crystal  space group  theory  result
ceric oxide  #136  MACE-MPA-0 (machine-learned potential)  unit cell volume 96.01 Å³; number of formula units Z 2
Fe2SeS2  #44  r2SCAN+rVV10  unit cell volume (10 atoms) 213.0 Å³
Ge3ZrSn2O9  #164  SevenNet-l3i5 (machine-learned potential)  unit cell volume 211.6 Å³; number of atoms in the cell 15
TiAl3-type TaPd3  -  mBEEF  unit cell volume 119.0 Å³; number of atoms in the cell 8